{"formula": "cesium sodium rhodium iodide (Cs₂NaRhI₆)", "sg": "#225", "xc": "r2SCAN+rVV10", "conduction-band effective mass [m₀]": 0.44}
{"formula": "C₄H₁₂Si", "sg": "#62", "case": "at 6 GPa", "xc": "HSE06+D3", "longest center-to-vertex distance in the C coordination polyhedron [Å]": 1.086, "change in cell volume [%]": -26.52}
{"formula": "La₀.₅Sr₀.₅Pd₂Ge₂", "sg": "#139", "case": "random solid solution", "xc": "r2SCAN", "enthalpy of formation [eV/atom]": -0.80}
{"formula": "AgCuF3", "sg": "Pnma", "case": "(100) surface, 11.1 Å film", "xc": "HISS", "maximum local spin moment [μB]": 0.871}
{"formula": "wolframite-type magnesium tungstate", "case": "tungsten interstitial", "xc": "r2SCAN with HSE06 band edges", "remark": "further charges may be stable", "N_unpaired (q = +6)": 0.00, "N_unpaired (q = +4)": 0.00, "N_unpaired (q = +3)": 1, "N_unpaired (q = +2)": 0.00, "N_unpaired (q = +1)": 1}
{"formula": "SrTiO3", "sg": "R-3c", "case": "interstitial Sr, in the growth that favours it most", "xc": "r2SCAN with HSE06 band edges", "remark": "By its imaginary polar vibration the perfect crystal would distort at 0 K, and these numbers are for the undistorted form", "formation energy (EF = Eg/2) [eV]": 3.46}
{"formula": "In₄NPSb₂", "sg": "#160", "case": "+1.5% isotropic strain within the (0001) plane", "xc": "LDA", "volume per atom [Å^3/atom]": 27.1}
{"formula": "hexagonal TaB₂(0001) contact to orthorhombic BaSiN₂(010)", "xc": "r2SCAN+rVV10 with HSE06 band edges", "remark": "this method failed a lab check: a barrier's change between two metals on one substrate", "barrier height ΦBn [eV]": 3.73, "barrier height ΦBp [eV]": 0.40}
{"formula": "Mg2AgZn16", "sg": "R3m", "xc": "r2SCAN", "remark": "metallic, and in good metals electrons carry most of the heat", "Pugh's ductility index (B/G)": 3.68, "speed of sound (longitudinal) [km/s]": 4.11, "transverse elastic wave velocity vt [km/s]": 1.84, "average elastic wave velocity vm [km/s]": 2.07, "Debye temperature (ΘD) [K]": 248, "minimum phonon thermal conductivity [W/(m K)]": 0.70}
{"formula": "SmPN₂", "sg": "#59", "xc": "PBEsol, with HSE06's band energies", "acoustic-phonon contribution to the hole resistivity, to the nearest 5% [%]": 5, "hole transport lifetime τtr [fs]": 14, "μp along the axis of maximum hole mobility, from full matrix elements [cm² V⁻¹ s⁻¹]": 71, "abs(S) at nh = 10¹⁸ cm⁻³ (same model) [μV/K]": 490, "hole density-of-states effective mass (HSE06 bands) [m₀]": 1.48, "weighted hole mobility μ(m*_DOS/me)^(3/2) [cm² V⁻¹ s⁻¹]": 64}
{"formula": "Ca3Cu2Ni(PO4)4", "sg": "P21", "xc": "r2SCAN+U", "average QTAIM charge of Ca [e]": 1.68, "average QTAIM charge of Cu [e]": 1.29, "average QTAIM charge of Ni [e]": 1.39, "average QTAIM charge of P [e]": 3.87, "average QTAIM charge of O [e]": -1.53}
{"formula": "Na₃Cr₂SbTe₆", "sg": "#12", "xc": "r2SCAN+rVV10", "electric field gradient Vzz at Cr [×10²¹ V/m²]": 0.19, "ηQ(Cr)": 0.13, "magnitude of CQ(Cr) [MHz]": 0.689, "highest nuclear quadrupole resonance frequency of chromium [MHz]": 0.346, "electric field gradient Vzz at Sb [×10²¹ V/m²]": 1.17, "ηQ(Sb)": 0.32}
{"formula": "Ba2AuSi", "sg": "R3m", "xc": "r2SCAN+rVV10", "enthalpy of formation [eV/atom]": -0.56}
{"formula": "scandium nickel fluoride (ScNiF₅)", "sg": "#15", "case": "neutral nickel-site vacancy, 28-atom supercell, elemental reference states", "xc": "r2SCAN+rVV10", "remark": "not the ground state; doubtful: the run may have ended in a false, metastable or unconverged electronic or spin state", "formation energy E_f [eV]": 6.35}
{"formula": "ordered Hf₀.₅Zr₀.₅C", "sg": "#166", "xc": "r2SCAN", "enthalpy of formation [eV/atom]": -1.05}
{"formula": "Mn-Fe compound MnFe₄", "sg": "#69", "xc": "r2SCAN", "density of states at the Fermi energy [per eV per atom]": 0.78}
{"formula": "La7Os4C9", "sg": "C2/m", "case": "189Os Mössbauer spectrum", "xc": "r2SCAN", "mean IS (rel. to Ir-189 source) [mm/s]": -1.18}
{"formula": "ordered Ba₀.₅Ca₀.₅Se", "sg": "#129", "xc": "r2SCAN+rVV10", "closest Ca–Se contact distance [Å]": 2.88, "closest Ba–Se contact distance [Å]": 3.17}
{"formula": "Ba₃BiO₃Cl₃", "sg": "#62", "case": "calculated at 300 K", "xc": "r2SCAN+rVV10", "median mean free path of heat carriers [nm]": 18, "v_median of heat-carrying phonons [km/s]": 1.5, "median heat-carrier lifetime [ps]": 11}
{"formula": "orthorhombic bismuth metasilicate", "sg": "#36", "case": "substitutional fluorine impurity at the oxygen site, Wyckoff 8b, (x, y, z) = (0.25, 0.49, 0.22)", "xc": "r2SCAN with HSE06 band edges", "PL FWHM (300 K, hole capture, initial charge 0) [eV]": 0.68}
{"formula": "niobium nickel telluride (NbNiTe₅)", "sg": "#63", "case": "Nb_Ni + Ni_Nb antisite pair, charge: 0", "xc": "r2SCAN+rVV10", "E_f (close antisite pair) [eV]": 2.45}
{"formula": "ZrTiSi", "sg": "P-62m", "xc": "r2SCAN", "average DOS within approximately ±0.2 eV of the Fermi level [states/eV per atom]": 0.573}
{"formula": "hexagonal potassium hexafluorogermanate", "sg": "#186", "xc": "r2SCAN", "occupation n_3p per K atom": 6.0, "band center ε_3p − E_VBM of occupied K states [eV]": -9.03, "occupation n_4s per Ge atom": 0.5, "band center ε_4s − E_VBM of occupied Ge states [eV]": -6.06, "occupation n_4p per Ge atom": 0.7, "band center ε_4p − E_VBM of occupied Ge states [eV]": -3.33}
{"formula": "Ba-Pt-Ga compound Ba₂PtGa₅", "sg": "#63", "xc": "r2SCAN", "closest Pt–Ga contact distance [Å]": 2.54, "minimum Ga–Ga interatomic distance [Å]": 2.56, "closest Ba–Ga contact distance [Å]": 3.35}